Computed values

Crystal; Space group; Case; Theory; Remark; Result
Co3FeO8; Cc; -; r2SCAN+U; -; compression modulus 133 GPa
non-crystalline silicon-carbon-nitrogen-hydrogen (23 at.% Si, 20 at.% C, 31 at.% N and 26 at.% H, mass density 2.621 g cm⁻³); -; -; r2SCAN+rVV10; "a learned potential made the glass; this method failed its lab check; its conductivities tend to be low"; "thermal conductivity (Allen-Feldman, 100 K) 0.442 W/m-K; thermal conductivity (Allen-Feldman, 150 K) 0.710 W/m-K; thermal conductivity (Allen-Feldman, 200 K) 0.915 W/m-K; thermal conductivity (Allen-Feldman, 250 K) 1.07 W/m-K; thermal conductivity (Allen-Feldman, 400 K) 1.32 W/m-K; thermal conductivity (Allen-Feldman, 500 K) 1.41 W/m-K"
PaHSe2; R3m; -; HSE06; -; calculated energy gap 1.99 eV
LiCu2O3; Pmmn; spin-orbit: if heavy; r²SCAN; -; ρ(300 K) for 8 nm × 8 nm wire (r2SCAN, SOC-corrected where applicable) 7.6 micro-ohm cm
CsCl-type CaPd; -; -; r²SCAN; -; phonon energy at which the cumulative resistivity at 77 K reaches 50% of its total 7.3 meV
NiVO4; Cm; -; r2SCAN+U; -; compression modulus 118 GPa
LiAgIrF6; C2/c; -; r2SCAN shifted to the HSE06 gap; -; "n(589 nm) at 26° from c 1.61; refractive index for 589 nm light polarised at an angle of 26° to the a-axis 1.72; refractive index along the b axis at 589 nm 1.76"
NaB(OH)4; P2_12_12_1; -; r²SCAN; -; splitting of the top two valence bands 0.00 eV
MgHg4Se5; I-4m2; p-type transport; r2SCAN + spin-orbit coupling; The undoped crystal's own electrons and holes change the coefficient by 10 μV/K or more up to 10¹⁹ per cm³ at 300 K, up to 10²⁰ at 600 K and up to 10²⁰ at 900 K, and the second set's often at heavier doping and lower temperature too. Those values, of which some even have their sign reversed, hang on the gap, and on giving electrons and holes the same relaxation time. r2SCAN can close a real gap. HSE06 gives these bands a gap of 0.32 eV; "Seebeck coefficient α for a doping density of 1e+18/cm³ at 600 K -70 uV/K; Seebeck coefficient α for a doping density of 1e+20/cm³ at 600 K 191 uV/K; Seebeck coefficient α for a doping density of 1e+21/cm³ at 600 K 88 uV/K"
GaSbO3; Pnma; -; HSE06+D3; -; atomic volume 13.0 Å^3/atom
Rb2CeCuCl8; P-1; -; r2SCAN+rVV10; -; "distance to the convex hull 61 meV per atom; E_coh 3.64 eV per atom; calculated density 3.02 g/cm^3"
YPb2; Cmcm; -; HSE06; -; calculated energy gap 0.00 eV